| compound | symmetry | system | theory | long-wave refractive index by independent particles | long-wave birefringence by independent particles |
|---|---|---|---|---|---|
| Li₂ScZrSb₈O₁₅N | C2, #5 | gap: HSE06, wavelength: 589, thickness: 500 | r2SCAN+rVV10 with independent particles and HSE06's gap, at long wavelengths | 2.13 | 0.051 |
| Ta₂O₃Br₃ | Amm2, #38 | gap: G0W0, wavelength: 589, thickness: 500 | r2SCAN with independent particles and G0W0's gap, at long wavelengths | 1.88 | 0.145 |